Calculations on the Sc4Au3Ge(10-10) surface [R-3m, no. 166] (5.5 Å slab) with DFT (r2SCAN) yield a γ_surf of 1.22 J m-2.
Calculations on WFeB2 [Pnma, no. 62] with DFT (r2SCAN) yield a maximum sphere-projected spin moment of 1.85 μ_B, a mean spin splitting ⟨ΔEs⟩ of the filled bands (topmost 1 eV) of 0.070 eV, a mean spin splitting ⟨ΔEs⟩ of the empty bands (lowest 1 eV) of 0.073 eV, a highest degree of spin polarisation of an electric current of 15 % and an energy change from the most favourable altermagnetic order to the most favourable competing order of 0.0 meV per magnetic atom.